{"formula": "cubic perovskite BaRuO3", "sg": "Pm-3m", "xc": "DFT (r2SCAN)", "magnetic moment [μB/formula unit]": 2.19}
{"formula": "Sc4SbTe3", "sg": "I4/mmm", "xc": "r2SCAN+D4", "magnetic moment per formula unit [μB]": 0.00}
{"formula": "NaMn2F5", "sg": "P-1", "xc": "DFT (r2SCAN)", "net moment [μB per formula unit]": 5.00}
{"formula": "Li5BiI2", "sg": "P6_3mc", "xc": "r2SCAN+rVV10", "magnetic moment [μB/formula unit]": 0.00}
{"formula": "MgFeO3", "sg": "R-3", "xc": "r2SCAN+U", "magnetic moment per formula unit [μB]": 0.00}
{"formula": "LuCu5S4", "sg": "Pmn2_1", "xc": "DFT (r2SCAN)", "net moment [μB/formula unit]": 0.00}
{"formula": "Ir2Pt2Ni3", "sg": "C2/m", "xc": "DFT (r2SCAN)", "total spin moment per formula unit [μB]": 4.07}
{"formula": "FeCuSb2O6", "sg": "R3", "xc": "DFT-PBEsol", "remark": "another spin order may be lower", "magnetic moment per formula unit [μB]": 4.95}
{"formula": "MoOS", "sg": "F-43m", "xc": "PBE0@PBE", "remark": "another spin order may be lower", "net moment [μB per formula unit]": 2.00}
{"formula": "In2WO6", "sg": "P4_2/mnm", "xc": "DFT (r2SCAN)", "magnetic moment per formula unit [μB]": 0.00}
{"formula": "anti-K2NiF4-type Ba4As2O", "xc": "r2SCAN+rVV10", "magnetic moment [μB/formula unit]": 0.00}
{"formula": "Ba3AsAt3", "sg": "I4132", "xc": "DFT (r2SCAN)", "magnetic moment [μB/formula unit]": 0.00}
{"formula": "InMnF3", "sg": "C2/m", "xc": "DFT (r2SCAN)", "remark": "not the ground state", "magnetic moment [μB/formula unit]": 5.0}
{"formula": "In2CuMnS4", "sg": "Fmm2", "xc": "DFT (r2SCAN)", "remark": "another spin order may be lower", "total spin moment [μB/formula unit]": 4.31}
{"formula": "NaSb3F10", "sg": "P6_3", "xc": "DFT (r2SCAN)", "total spin moment [μB per formula unit]": 0.00}
{"formula": "UIrSi", "sg": "Pnma", "xc": "r2SCAN+rVV10", "magnetic moment [μB/formula unit]": 0.00}
{"formula": "Sr4Sb6O19", "sg": "I23", "xc": "r2SCAN+rVV10", "total magnetic moment [μB per formula unit]": 0.00}
{"formula": "V2WTiO8", "sg": "Pm", "xc": "DFT (LDA)", "remark": "another spin order may be lower", "total spin moment [μB per formula unit]": 3.09}
{"formula": "CsMnFeSe3", "sg": "Ama2", "xc": "r2SCAN+rVV10", "net moment [μB per formula unit]": 0.00}
{"formula": "NaMnVO4", "sg": "Cmcm", "xc": "r2SCAN+U", "magnetic moment [μB per formula unit]": 0.00}
{"formula": "Y5Pb3", "sg": "P63/mcm", "xc": "revTPSS", "total magnetic moment [μB/formula unit]": 0.00}
{"formula": "Ca2MgIrO6", "sg": "P2_1/c", "xc": "DFT (r2SCAN)", "magnetic moment [μB/formula unit]": 0.00}
{"formula": "HfNiBi", "sg": "Pmma", "xc": "r2SCAN+rVV10", "magnetic moment [μB/formula unit]": 0.00}
{"formula": "Ni3InGa2", "sg": "P2_12_12_1", "xc": "DFT-PBEsol", "total magnetic moment per formula unit [μB]": 0.00}
{"formula": "Mn6IrCoN2", "sg": "Fm-3m", "xc": "DFT-PBE", "remark": "another spin order may be lower", "magnetic moment [μB/formula unit]": 9.52}
{"formula": "TiV2Fe3", "sg": "P-3m1", "xc": "DFT-PBEsol", "remark": "another spin order may be lower", "magnetic moment [μB/formula unit]": 1.49}
{"formula": "elpasolite-type K2LiFeF6", "xc": "DFT (r2SCAN)", "total magnetic moment [μB per formula unit]": 0.00}
{"formula": "Th2CO2", "sg": "P-3m1", "xc": "DFT (r2SCAN)", "magnetic moment [μB per formula unit]": 0.00}
{"formula": "Bi4CoFe3O8(AsO4)4", "sg": "P-1", "xc": "r2SCAN+U", "net moment [μB per formula unit]": 0.00}
{"formula": "Cr8PdGe2Sb4", "sg": "I-42m", "xc": "DFT-PBE", "remark": "another spin order may be lower", "total magnetic moment per formula unit [μB]": 12.0}
{"formula": "BeZnAsI", "sg": "P3m1", "xc": "r2SCAN+rVV10", "total magnetic moment per formula unit [μB]": 0.00}
{"formula": "SeOBr2", "sg": "I-4", "xc": "r2SCAN+D4", "total magnetic moment [μB/formula unit]": 0.00}